r2SCAN gives cubic MgTiRuIr (space group F4̄3m) ((111) plane strained biaxially by -1%) a lowest zone-centre optic mode frequency (negative when imaginary) of 164.5 cm⁻¹.
PBEsol predicts that monoclinic ScAgSSe (space group Cm) ((010) plane strained biaxially by -1%) has a lowest zone-centre optic mode frequency (negative when imaginary) of 61.17 cm⁻¹.
PBEsol gives rhombohedral BaAg₄Sb₂ (space group R3̄m) (using the SrAg₄Sb₂ cell parameters) a lowest zone-centre optic mode frequency (negative when imaginary) of 43.27 cm⁻¹.
r2SCAN predicts that orthorhombic YNi₄Sn (space group Cmmm) has a lowest zone-centre optic mode frequency (negative when imaginary) of 91.98 cm⁻¹.
r2SCAN gives CaHgCl2 (space group R-3m) (+3.38% shear strain between [0001] and [11-20]) a lowest zone-centre optic mode frequency (negative when imaginary) of 14.22 cm⁻¹, a mean clamped-ion dielectric constant of 3.106 and a direction-averaged n(0) of 1.762.
r2SCAN gives tetragonal CaIr₂Ge₂ (space group I4/mmm) a lowest zone-centre optic mode frequency (negative when imaginary) of 115.9 cm⁻¹.
MACE-MPA-0 (machine-learned potential) predicts that cubic NbWV₄ (space group F4̄3m) has a lowest zone-centre optic mode frequency (negative when imaginary) of 134.5 cm⁻¹.
PBEsol predicts that monoclinic Ti₄PAsBiSb (space group P2/m) has a lowest zone-centre optic mode frequency (negative when imaginary) of 61.02 cm⁻¹.
r2SCAN gives rhombohedral Mg₂Hg₃OTe₄ (space group R3m) a lowest zone-centre optic mode frequency (negative when imaginary) of -147.8 cm⁻¹.
r2SCAN predicts that hexagonal In₃AlO₆ (space group P6̄m2) (uniaxial strain ∥ [112̄0]: +1.6%) has a lowest zone-centre optic mode frequency (negative when imaginary) of 74.48 cm⁻¹.
r2SCAN gives trigonal CaLaCu₂As₂ (space group P3̄m1) a lowest zone-centre optic mode frequency (negative when imaginary) of 88.51 cm⁻¹.
r2SCAN predicts that D019 Fe₃Ga (space group P6₃/mmc) (under biaxial strain of +1.6% in the (101̄0) plane, other dimensions fixed) has a lowest zone-centre optic mode frequency (negative when imaginary) of 44.85 cm⁻¹.
PBEsol gives B2 NiAl (space group Pm-3m) (+1% uniaxial strain along [110]) a lowest zone-centre optic mode frequency (negative when imaginary) of 293.7 cm⁻¹.
r2SCAN gives trigonal Cs₂PuCl₆ (space group P3̄m1) ((112̄0) plane strained biaxially by +0.8%) (remark: doubtful) a lowest zone-centre optic mode frequency (negative when imaginary) of -136.1 cm⁻¹.
r2SCAN gives B19 TiPt (space group Pmma) (+3% uniaxial strain along [001]) a lowest zone-centre optic mode frequency (negative when imaginary) of 65.87 cm⁻¹.
r2SCAN gives orthorhombic MgZn₃Se₃Te (space group Amm2) ((001) plane strained biaxially by -1.5%) a lowest zone-centre optic mode frequency (negative when imaginary) of 48.70 cm⁻¹, a mean clamped-ion dielectric constant of 6.153 and a direction-averaged n(0) of 2.481.
PET-OMat-S (machine-learned potential) predicts that Mg2LaAs2 (space group P-3m1) has a lowest zone-centre optic mode frequency (negative when imaginary) of 113.6 cm⁻¹.
PBEsol gives triclinic CaPtSe₆ (space group P1̄) a lowest zone-centre optic mode frequency (negative when imaginary) of 19.26 cm⁻¹.
PBEsol predicts that wurtzite CdO has a lowest zone-centre optic mode frequency (negative when imaginary) of 54.57 cm⁻¹.
PBEsol predicts that AuLi2Zn (space group F-43m) has a lowest zone-centre optic mode frequency (negative when imaginary) of 135.0 cm⁻¹, an EPC constant λ of 0.450 and an electron mean free path (EMFP) at 300 K of 10.21 nm.
r2SCAN gives orthorhombic In₂S (space group Cmcm) (under biaxial strain of -4.5% in the (001) plane, other dimensions fixed) a lowest zone-centre optic mode frequency (negative when imaginary) of -51.56 cm⁻¹.
PBEsol gives tetragonal FrGaO₂ (space group I4̄2d) ((001) plane strained biaxially by -3.6%) a lowest zone-centre optic mode frequency (negative when imaginary) of 25.01 cm⁻¹, a mean clamped-ion dielectric constant of 3.913, a direction-averaged n(0) of 1.978 and a birefringence (n_e − n_o) of -0.005.
r2SCAN gives rhombohedral TlAsF₆ (space group R3̄) (remark: doubtful: two programs disagree under PBEsol) a lowest zone-centre optic mode frequency (negative when imaginary) of 46.28 cm⁻¹.
rVV10 gives monoclinic W₂SeS₂Te (space group Cm) (uniaxial strain ∥ [001]: +0.5%) a lowest zone-centre optic mode frequency (negative when imaginary) of 19.84 cm⁻¹.